With r2SCAN meta-GGA, we obtain for Fe3 Mn2 Ni7 (space group Fmmm, orthorhombic) (remark: doubtful: it relaxed to a cell whose proportions differ from the given one's by over 8%) a volume of the conventional unit cell (Z = 4) of 552.0 Å³.
Calculations on Pu2O2Cl (space group P-3m1) with r2SCAN meta-GGA yield a volume of the conventional unit cell of 95.45 Å³ and a number of formula units Z of 1.
Calculations on Cl9 K3 Mn2 Pb1 (space group P-3m1, trigonal) with r2SCAN+U+rVV10 yield a volume of the conventional unit cell (Z = 1) of 423.4 Å³ and a volume per atom of 28.23 Å³.
Calculations on SrZn5 (space group P6/mmm) with optB86b-vdW yield a volume of the conventional unit cell of 116.7 Å³, a number of atoms in the cell of 6 and a volume per atom of 19.46 Å³.
With HSE06 hybrid DFT, we obtain for YTiCu2 (space group P4/mmm) (remark: doubtful) a volume of the conventional unit cell (Z = 1) of 71.84 Å³ and a volume per atom of 17.96 Å³.
Calculations on Cd1 Pb2 Se1 Te2 (space group I4/mmm, tetragonal) with r2SCAN meta-GGA yield a volume of the conventional unit cell of 380.9 Å³ and a number of atoms in the cell of 12.
With r2SCAN meta-GGA, we obtain for Al4 Cu1 Ru1 (space group P4/mmm, tetragonal) a volume of the conventional unit cell of 98.69 Å³, a number of atoms in the cell of 6 and a volume per atom of 16.45 Å³.
Calculations on NaCl-type LiBr with rVV10 yield a volume of the conventional unit cell (Z = 4) of 165.0 Å³ and a volume per atom of 20.63 Å³.
With r2SCAN+rVV10, we obtain for Br8 Hg2 K1 Se1 (space group P-1, triclinic) a volume of the conventional unit cell (Z = 1) of 398.0 Å³.
With MACE-MPA-0 (machine-learned potential), we obtain for C1 Hf3 N3 Ti1 (space group P4/mmm, tetragonal) a volume of the conventional unit cell (Z = 1) of 90.98 Å³.
With PET-OMat-S+D3(BJ) (machine-learned potential), we obtain for Ca5 Se6 Sr1 (space group C2/m, monoclinic) a volume of the conventional unit cell of 627.8 Å³, a number of atoms in the cell of 24 and a volume per atom of 26.16 Å³.
Calculations on Mo1 Ni1 (space group P4/mmm, tetragonal) with MACE-MPA-0 (machine-learned potential) yield a volume of the conventional unit cell of 80.40 Å³, a number of atoms in the cell of 6 and a volume per atom of 13.40 Å³.
With MACE-MPA-0 (machine-learned potential), we obtain for hexagonal Gd2O3 a volume of the conventional unit cell (Z = 1) of 72.16 Å³ and a volume per atom of 14.43 Å³.
With r2SCAN meta-GGA, we obtain for Cu3 Ni2 Pt3 (space group Immm, orthorhombic) a volume of the conventional unit cell (16 atoms) of 205.1 Å³.
Calculations on Mg3Rh3Sn (space group R-3m) with r2SCAN meta-GGA yield a volume of the conventional unit cell (hexagonal axes, 21 atoms) of 357.6 Å³.
With r2SCAN meta-GGA, we obtain for AlTi36N40 (space group P-4) a volume of the conventional unit cell of 750.0 Å³ and a number of formula units Z of 1.
With MACE-MPA-0 (machine-learned potential), we obtain for Cu1 Zn4 (space group C2/m, monoclinic) a volume of the conventional unit cell of 279.3 Å³, a number of formula units Z of 4 and a volume per atom of 13.97 Å³.
With r2SCAN meta-GGA, we obtain for B2 S6 Sn1 Sr1 (space group R-3, rhombohedral) a volume of the conventional unit cell (hexagonal axes, 30 atoms) of 678.6 Å³.
With r2SCAN+rVV10, we obtain for Mo3 S4 Se2 (space group P-6m2, hexagonal) a volume of the conventional unit cell (Z = 1) of 175.2 Å³.
With HSE06 hybrid DFT, we obtain for Al3 Cu1 Ni1 Pt1 (space group Amm2, orthorhombic) a volume of the conventional unit cell (Z = 2) of 161.8 Å³.
With PET-OMat-S (machine-learned potential), we obtain for WC-type HfS a volume of the conventional unit cell of 34.27 Å³, a number of formula units Z of 1 and a volume per atom of 17.13 Å³.
With GGA-PBEsol, we obtain for Ni2 Sb2 Sr1 Zr1 (space group R3m, rhombohedral) a volume of the conventional unit cell (hexagonal axes) of 387.4 Å³ and a number of formula units Z of 3.
Calculations on LiNbO3 (space group C2/c) with GGA-PBE yield a volume of the conventional unit cell of 480.4 Å³ and a number of formula units Z of 8.
Calculations on Mn2 Ni1 O24 P6 Ti3 (space group R3, rhombohedral) with r2SCAN+U yield a volume of the conventional unit cell (hexagonal axes, Z = 3) of 1331 Å³.
Calculations on NaAgCl4 (space group P21/c) with HSEsol yield a volume of the conventional unit cell of 310.3 Å³, a number of formula units Z of 2 and a volume per atom of 25.86 Å³.
Calculations on Al1 In2 P2 Sb1 (space group P-3m1, trigonal) with r2SCAN meta-GGA yield a volume of the conventional unit cell of 128.9 Å³, a number of formula units Z of 1 and a volume per atom of 21.48 Å³.
With GGA-PBE, we obtain for Cd1 Pb1 S2 (space group R3m, rhombohedral) a volume of the conventional unit cell (hexagonal axes) of 367.2 Å³ and a number of formula units Z of 3.
With GGA-PBEsol, we obtain for CrWN2 (space group Cm) a volume of the conventional unit cell (8 atoms) of 74.31 Å³.
With r2SCAN meta-GGA, we obtain for In1 K2 Lu1 Se4 (space group R-3m, rhombohedral) a volume of the conventional unit cell (hexagonal axes, 24 atoms) of 662.4 Å³ and a volume per atom of 27.60 Å³.
With r2SCAN meta-GGA, we obtain for Ta2GaC MAX phase a volume of the conventional unit cell of 113.3 Å³ and a number of formula units Z of 2.
Calculations on NiSe2Br (space group C2/m) with r2SCAN+rVV10 yield a volume of the conventional unit cell of 359.5 Å³ and a number of atoms in the cell of 16.
With PET-OMat-S (machine-learned potential), we obtain for Ag2CoSn (space group P4/nmm) a volume of the conventional unit cell of 135.7 Å³ and a number of formula units Z of 2.